Simulation summary

* MgZnSSe in #25, +2.4% (010) biaxial strain: GGA-PBEsol cell length a 4.050 Å, b-axis lattice constant 3.923 Å, unit-cell parameter c 5.802 Å, crystallographic density Dx 3.615 g/cm3, mean nearest-neighbour distance 2.422 Å, shortest Se nearest-neighbour distance 2.447 Å
* InAl2P3 in I-4m2: GGA-PBEsol cell length a 3.960 Å, unit-cell parameter c 16.81 Å, crystallographic density Dx 3.297 g/cm3, mean nearest-neighbour distance 2.401 Å
* GaAlP2 in P-4m2: GGA-PBEsol cell length a 3.859 Å, unit-cell parameter c 5.452 Å, crystallographic density Dx 3.245 g/cm3, mean nearest-neighbour distance 2.362 Å
* FeCuO4 in Amm2: rev-vdW-DF2 cell length a 3.884 Å, b-axis lattice constant 2.817 Å, unit-cell parameter c 10.68 Å, crystallographic density Dx 5.213 g/cm3, mean nearest-neighbour distance 1.876 Å
* rhombohedral germanium telluride, -2% (0001) biaxial strain: GGA-PBEsol cell length a 4.077 Å, unit-cell parameter c 10.67 Å, crystallographic density Dx 6.496 g/cm3, mean nearest-neighbour distance 2.801 Å, shortest Ge nearest-neighbour distance 2.801 Å, largest Ge–ligand distance in the first coordination shell 3.114 Å; vs observed: unstrained GeTe (R3m): density 6.17 g/cm³ (single crystal, 298 K); unstrained GeTe (rhombohedrally distorted NaCl type, R3m): a = 4.19, c = 10.6 Å
* GeSiO4 in C2221: GGA-PBE cell length a 7.179 Å, b-axis lattice constant 7.186 Å, unit-cell parameter c 7.119 Å, crystallographic density Dx 2.979 g/cm3, mean nearest-neighbour distance 1.655 Å, average distance from Ge to its 4 nearest neighbors 1.756 Å
* SnWO5 in #31: GGA-PBE cell length a 3.817 Å, b-axis lattice constant 3.893 Å, unit-cell parameter c 13.66 Å, crystallographic density Dx 6.259 g/cm3, mean nearest-neighbour distance 1.900 Å, shortest O nearest-neighbour distance 1.788 Å
* Si5Ge2Sn3 in Cm, +3% biaxial strain in the (001) plane: GGA-PBEsol cell length a 22.05 Å, b-axis lattice constant 4.201 Å, unit-cell parameter c 5.624 Å, crystallographic density Dx 4.248 g/cm3, mean nearest-neighbour distance 2.477 Å, shortest Sn nearest-neighbour distance 2.584 Å